{"compound": "Tl3PO4", "space_group": "P6_3, No. 173", "method": "HSE", "computed minimum direct band gap [eV]": 3.76, "density [g/cm3]": 6.76, "signed distance to the hull of all other phases (positive above) [meV atom⁻¹]": -200}
{"compound": "Ge3Te2Se", "space_group": "P3m1, No. 156", "method": "r²SCAN", "effective electron mass mn* in the direction of lowest mass [m_e]": 0.12, "heaviest principal electron mass [m_e]": 0.34, "DOS effective mass of electrons mde [m_e]": 0.89, "interband spacing to the next-higher band at the electron band edge [eV]": 0.37, "smallest vertical gap to the next band up among states near the conduction band edge [eV]": 0.30, "lowest hole effective mass in any crystal direction [m_e]": 0.28}
{"compound": "CeGd2NpO6", "space_group": "Pm, No. 6", "method": "r²SCAN", "computed band gap [eV]": 0.68}
{"compound": "marcasite-type RuTe2", "method": "r²SCAN+rVV10", "incompressibility [GPa]": 120}
{"compound": "Hf2ZrTiN4", "space_group": "I4/mmm", "method": "rev-vdW-DF2", "D(E) averaged from about 0.2 eV below to about 0.2 eV above EF [states/eV per atom]": 0.359}
{"compound": "NaCu4FeO8", "space_group": "F-43m", "method": "r²SCAN", "maximum local magnetic moment [Bohr magnetons]": 3.58, "Js [T]": 0.24, "magnetic energy difference ΔE = E_other − EFM (lowest-energy other order) [meV per magnetic atom]": -123}
{"compound": "LuPdIn", "space_group": "P-62m, No. 189", "system": "no spin", "method": "r²SCAN", "volume [A^3/atom]": 20.7}
{"compound": "LiMg2CoO4", "space_group": "Cmmm, No. 65", "method": "r²SCAN+rVV10", "computed minimum direct band gap [eV]": 1.78}
{"compound": "W4Ge3Si5", "space_group": "Cm", "method": "PET-MAD-S 1.6 (machine-learned potential)", "G_VRH [GPa]": 158.4, "isotropic Young's modulus in the Voigt–Reuss–Hill (VRH) scheme [GPa]": 372.6}
{"compound": "Sc3CoC4", "space_group": "Immm, No. 71", "method": "r²SCAN", "density [g/cm3]": 4.55, "signed distance to the hull of all other phases (positive above) [meV atom⁻¹]": -50, "cohesive energy (E_coh) [eV/atom]": 6.44, "total density of states (TDOS) at EF [per eV per atom]": 0.35}
{"compound": "cubic BaCl2", "space_group": "Fm-3m", "method": "GGA-PBEsol", "polycrystalline Poisson's ratio ν (Hill average)": 0.330, "speed of sound (longitudinal, polycrystalline) [km/s]": 3.756, "polycrystalline shear wave velocity [km/s]": 1.893, "θD^el [K]": 199.7}
{"compound": "LiAgCuMnO4", "space_group": "Pm, No. 6", "method": "r²SCAN+U", "volume [A^3/atom]": 10.7}